First-principles data

With r²SCAN, we obtain for Ag3Cu3P2S8 [P1] (remark: signs depend on the cell's orientation) a piezoelectric constant e21 of -0.04 C/m², a piezoelectric constant e22 of 0.07 C/m², a piezoelectric constant e23 of -0.03 C/m², a piezoelectric constant e24 of -0.02 C/m², a piezoelectric constant e25 of -0.01 C/m² and a piezoelectric constant e26 of -0.13 C/m².

Calculations on orthorhombic Fe3PtCo2 [Cmmm, orthorhombic] with PBEsol yield a minimum optical phonon frequency ω_min at the Γ point (imaginary modes negative) of 135.7 cm-1.